{"compound": "rhombohedral Pr₄Si₃S₁₂", "space_group": "#161", "system": "temperature: 600 K", "method": "DFT (r2SCAN)", "third- to second-order force ratio F_3/F_2 in percent at classical thermal displacements": 22, "percent of heat-carrying phonon scattering due to four-phonon processes": 29, "percentage of κ_lat carried by phonon coherences": 67}